Calculated properties

Task: estimate the PBE0 result for monoclinic Cs₂CO₃ in P2₁/c, monoclinic.
Answer: unit-cell parameter a 6.193 Å, cell length b 10.469 Å, length of lattice vector c 8.185 Å and β angle 94.60 °